First-principles data

We ran r²SCAN on BiZrPt16 (C2/m, #12) and found that its unit-cell volume (36 atoms) is 575.6 Å³.

We ran r²SCAN on chalcopyrite BeSiAs2 and found that its volume of the conventional unit cell is 302.9 Å³ and its number of formula units Z is 4.

When In2HgO4 (Fd-3m, #227) is calculated with HSE, the volume of the conventional unit cell is 794.1 Å³, the number of formula units Z is 8 and the volume per atom is 14.18 Å³.

We ran PET-OMat-S (machine-learned potential) on SnHg2STeSe (Cmcm, #63) and found that its volume of the conventional unit cell (Z = 4) is 633.1 Å³.

When Sr2ZnWO6 (P21/c) is calculated with GGA-PBE, the volume of the conventional unit cell (20 atoms) is 259.2 Å³.

We ran LDA on chalcopyrite beryllium silicon nitride and found that its conventional cell volume (Z = 4) is 130.3 Å³ and its volume per atom is 8.147 Å³.

We ran r²SCAN on GaRh2Sr (R-3m, #166) and found that its volume of the unit cell (hexagonal axes) is 661.3 Å³ and its number of atoms in the cell is 36.

When wurtzite CdTe (P63mc) is calculated with SevenNet-l3i5+D3(BJ) (machine-learned potential), the unit cell volume is 139.4 Å³ and the number of atoms in the cell is 4.

When AlBAs2 (Cm) is calculated with LDA, the unit cell volume is 446.7 Å³, the number of formula units Z is 6 and the volume per atom is 18.61 Å³.

We ran GGA-PBE on sodium tetrathiotantalate (I-43m, #217) and found that its cell volume is 373.8 Å³, its number of formula units Z is 2 and its volume per atom is 23.37 Å³.

When CoTi3Hf3Sb2 (P-62m, #189) is calculated with r2SCAN+rVV10, the volume of the conventional unit cell (9 atoms) is 169.3 Å³.

When CdBr2F8 (P4/mcc, #124) is calculated with r2SCAN+rVV10, the unit cell volume is 353.3 Å³ and the number of formula units Z is 2.

We ran r²SCAN on TaHf2Si2 (P4/mbm, #127) and found that its conventional cell volume (Z = 2) is 171.0 Å³.

We ran r2SCAN+rVV10 on Pt2MnSe6 (C2/m, #12) and found that its unit cell volume (18 atoms) is 402.5 Å³.

We ran PBE+D3(BJ) on VTaO5 (P2_1/m, #11) and found that its cell volume (14 atoms) is 170.1 Å³.

When Sn4PtIr3 (R3, #146) is calculated with r²SCAN, the conventional cell volume (hexagonal axes, 24 atoms) is 428.4 Å³.